{"formula": "Ti6Bi2As (titanium bismuth arsenide)", "sg": "P-62m", "xc": "DFT-r2SCAN", "number of 3d electrons per titanium atom in filled states": 3.0, "centroid of the occupied Ti 3d PDOS (EF = 0) [eV]": -1.60, "number of 6s electrons per bismuth atom in filled states": 1.6, "centroid of the occupied Bi 6s PDOS (EF = 0) [eV]": -12.09, "number of 6p electrons per bismuth atom in filled states": 3.8, "centroid of the occupied Bi 6p PDOS (EF = 0) [eV]": -3.85}
{"formula": "ZrNbGa6 intermetallic", "sg": "P4/mmm", "xc": "DFT-r2SCAN", "stiffness matrix element C11 [GPa]": 236, "stiffness matrix element C12 [GPa]": 98.3, "stiffness matrix element C13 [GPa]": 48.5, "stiffness matrix element C33 [GPa]": 239, "stiffness matrix element C44 [GPa]": 90.2, "stiffness matrix element C66 [GPa]": 131}
{"formula": "Zn3Fe4Mo6O24 (zinc iron molybdenum oxide)", "sg": "P-1", "xc": "r2SCAN+U", "stiffness matrix element C44 [GPa]": 24.4, "stiffness matrix element C55 [GPa]": 22.9, "stiffness matrix element C66 [GPa]": 23.9, "stiffness matrix element C14 [GPa]": -1.2, "stiffness matrix element C15 [GPa]": -16.3, "stiffness matrix element C16 [GPa]": 1.0}
{"formula": "LaY2MgCo", "sg": "P4/mmm", "xc": "DFT-r2SCAN", "unscreened plasma frequency [eV]": 3.48, "square root of the mean-square Fermi velocity [×10⁵ m/s]": 3.21, "product of resistivity and mean free path [×10⁻¹⁶ Ω m²]": 14.9, "ωp,min [eV]": 3.36, "maximum plasma frequency [eV]": 3.71, "product of resistivity and electron mean free path along the most favourable axis [×10⁻¹⁶ Ω m²]": 13.6}
{"formula": "Nb2TaMo intermetallic", "sg": "C2/m", "xc": "r2SCAN+SOC", "DOS within ~0.2 eV of EF [states/eV per atom]": 1.092, "Fermi-surface average of vF [10⁵ m/s]": 5.420}
{"formula": "ordered Hf0.25Ti0.75O2", "sg": "Immm", "case": "uniaxial [100] strain of +1.6%", "xc": "BLYP", "average electron effective mass [m₀]": 1.06}
{"formula": "Pd6NiIn5 intermetallic", "sg": "Immm", "case": "(001) facet, 6.5 Å thick film", "xc": "r2SCAN+rVV10", "surface energy [J/m^2]": 1.10}
{"formula": "TiCu3Si3", "sg": "Pmn21", "xc": "DFT-r2SCAN", "density [g/cc]": 5.70, "E_compound − E_competing phases [meV atom⁻¹]": 223, "cohesion energy [eV per atom]": 4.39, "total density of states (TDOS) at EF [per eV per atom]": 0.33}
{"formula": "KMnCrF6 (potassium manganese chromium fluoride)", "sg": "P-31c", "xc": "r2SCAN+U", "formation energy [eV per atom]": -3.05}
{"formula": "SrAg4In6 intermetallic", "sg": "P-6m2", "xc": "DFT-r2SCAN", "closest Ag–In contact distance [Å]": 2.82, "closest Sr–In contact distance [Å]": 3.60}
{"formula": "Y6GaS5", "sg": "C2/m", "xc": "DFT-r2SCAN", "reflectivity at 450 nm [%]": 31, "reflectivity at 550 nm [%]": 35, "reflectivity at 633 nm [%]": 40, "reflectivity at 650 nm [%]": 41}
{"formula": "m-HfO2", "case": "Sn–Ti complex (Sn_Hf–Ti_Hf)", "xc": "DFT-HSE06", "ε(0/+1) − Ev [eV]": 0.35, "Ec − ε(0/+1) [eV]": 5.34, "ε(-1/0) − Ev [eV]": 3.73, "Ec − ε(-1/0) [eV]": 1.96, "ε(-3/-1) − Ev [eV]": 4.64, "Ec − ε(-3/-1) [eV]": 1.05}
{"formula": "BAl3SbAs3", "sg": "P3m1", "xc": "PET-OMat-S (machine-learned potential)", "compression modulus [GPa]": 67}
{"formula": "Hf4Sc2GeSe12", "sg": "C2/m", "xc": "DFT-r2SCAN", "calculated band-gap energy [eV]": 0.97}
{"formula": "Y10IrAl3", "sg": "P63/mmc", "case": "(10-11) surface, ending in Y over Y and 2 Al", "xc": "DFT-r2SCAN", "vacuum work function [eV]": 3.00}
{"formula": "Hf2Ni", "sg": "I4/mcm", "xc": "DFT-r2SCAN", "L*": 82, "colour parameter a*": -1, "CIELAB b*": 6, "chroma C*": 6}
{"formula": "CdSe (cadmium selenide)", "sg": "P63mc", "measured": "CdSe (phase not stated): band gap 1.7 eV (n-type electrode)", "xc": "GW (G₀W₀@r2SCAN)", "calculated band-gap energy [eV]": 1.76}
{"formula": "Tl2HgUBr8 (thallium mercury uranium bromide)", "sg": "P2/m", "xc": "r2SCAN+U", "distance to the convex hull [meV atom⁻¹]": 40, "density [g/cc]": 5.26}
{"formula": "Mg3Si4O12", "sg": "Cc", "xc": "r2SCAN+rVV10 shifted to the HSE06 gap", "long-wavelength refractive index": 1.54, "high-frequency dielectric constant": 2.37, "real part of the complex refractive index at 589 nm": 1.55, "Δn (long-wavelength limit)": 0.032, "birefringence Δn at 589 nm": 0.034, "Abbe number": 84}
{"formula": "SrMg2InGa", "sg": "I4mm", "xc": "DFT-r2SCAN", "wavelength of the dip in reflectivity [nm]": 440, "reflectivity at the dip [%]": 39}
{"formula": "Ag3SF", "sg": "P-1", "xc": "r2SCAN+rVV10", "G-modulus [GPa]": 11, "elastic modulus [GPa]": 32}
{"formula": "PdSn3 in contact with GaN(000-1)", "xc": "r2SCAN with HSE06 band edges", "remark": "this method failed its lab check", "φBn [eV]": 1.41, "φBp [eV]": 1.75}
{"formula": "LaZn6Ga2 intermetallic", "sg": "P4/mmm", "xc": "DFT-r2SCAN", "interband ε2 at 0.5 eV": 45, "interband ε2 at 0.75 eV": 45, "interband ε2 at 1 eV": 45, "interband ε2 at 1.25 eV": 44, "interband ε2 at 1.5 eV": 40, "interband ε2 at 2 eV": 33}
{"formula": "AlNbO4", "sg": "F-43m", "case": "on the lattice of GaNbO4", "xc": "HSE06+BSE", "electron–hole binding energy of the lowest direct excitonic state [eV]": 2.970, "lowest optically allowed excitonic transition energy [eV]": 3.975, "BSE refractive index at 589 nm": 1.656}